Simulation summary

| Formula | Space group | Method | Result |
|---|---|---|---|
| Ba2RhH5 | I4mm | r²SCAN | conventional cell volume 259.4 Å³; number of formula units Z 2 |
| Mn2Pb15Se3 | R-3m | r2SCAN+rVV10 | conventional cell volume (hexagonal axes) 1682 Å³; number of atoms in the cell 60 |
| LaSc2In2Ga | I4/mmm | PET-OMat-S (machine-learned potential) | conventional cell volume 576.0 Å³; number of formula units Z 4 |
| Nb3Au | P4/mmm | PBEsol | conventional cell volume (Z = 1) 69.33 Å³ |
| Li2MnCrO4 | P-1 | r2SCAN+U | conventional cell volume 71.52 Å³; number of formula units Z 1 |
| FrScCr2O8 | P-3 | r2SCAN+U | conventional cell volume (12 atoms) 223.4 Å³; volume per atom 18.62 Å³ |
| RbCoCrF6 | P312 | PET-OMat-S (machine-learned potential) | conventional cell volume 154.5 Å³; number of formula units Z 1; volume per atom 17.17 Å³ |
| ZrTe2 | Fd-3m | HSE06 | conventional cell volume 1532 Å³; number of atoms in the cell 48; volume per atom 31.92 Å³ |
| BaVBiO6 | P312 | PET-OMAD-S (machine-learned potential) | conventional cell volume 139.8 Å³; number of atoms in the cell 9 |
| Fe2BiO | P2_1/m | r²SCAN | conventional cell volume 147.6 Å³; number of formula units Z 2 |
| MnPd2Ga | Fm-3m | HSE06 | conventional cell volume (16 atoms) 239.0 Å³ |
| CsNa3F4 | Pm-3m | PBE | conventional cell volume 151.0 Å³; number of formula units Z 1 |
| CsLi3S2 | P-3m1 | PBE | conventional cell volume (6 atoms) 204.0 Å³ |
| scheelite-type BaWO4 | I41/a | r²SCAN | conventional cell volume (Z = 4) 404.0 Å³; volume per atom 16.83 Å³ |
| Mg4Cu3In | P4/mmm | vdW-DF-C09 | conventional cell volume 134.0 Å³; number of formula units Z 1 |
| Ge2ScGaTe5 | P3m1 | LDA | conventional cell volume 232.7 Å³; number of formula units Z 1 |